orthorhombic K6Ni3Sb2P4 in No. 63 was studied in DFT (r2SCAN), where its unit cell volume (Z = 4) equals 1609 Å³ and its volume per atom equals 26.82 Å³.

Within DFT (r2SCAN), monoclinic LaMoN3 in No. 6 is found to have a unit cell volume (10 atoms) of 134.9 Å³ and a volume per atom of 13.49 Å³.